First-principles data

| crystal | space group | functional | result |
|---|---|---|---|
| La2ScPt3Al4 | P-4m2 | r2SCAN | Sc quadrupolar coupling magnitude 2.86 MHz; highest Sc NQR frequency 0.613 MHz |
| TlSrCrCl6 | P-31c | r2SCAN+U+rVV10 | Cl quadrupolar coupling magnitude 22.8 MHz; highest Cl NQR frequency 11.7 MHz |
| Ba2MgSn6 | P-3m1 | r2SCAN | Mg quadrupolar coupling magnitude 3.80 MHz; highest Mg NQR frequency 1.14 MHz; Sn-site Vzz -11.6 ×10²¹ V/m²; η of the EFG at Sn 0.96 |
| C11H13CuNO6 | P21 | r2SCAN+rVV10 | Cu quadrupolar coupling magnitude 67.4 MHz; highest Cu NQR frequency 33.9 MHz |